DFT results

DFT-LDA run on SrCaBr4 (space group R-3m) finished: unit cell volume (hexagonal axes) = 532.2 Å³, number of formula units Z = 3
r²SCAN run on Ca2Ga2O5 (space group Ima2) finished: cell volume = 434.5 Å³, number of formula units Z = 4
SevenNet-0 (machine-learned potential) run on Zr6ZnBi2 (space group P-62m) finished: volume of the unit cell (Z = 1) = 207.5 Å³
GGA-PBEsol run on Sc4Ag4AlIn3 (space group Imm2) (remark: doubtful: it relaxed to a cell whose proportions differ from the given one's by over 8%) finished: unit cell volume = 473.7 Å³, number of formula units Z = 2, volume per atom = 19.74 Å³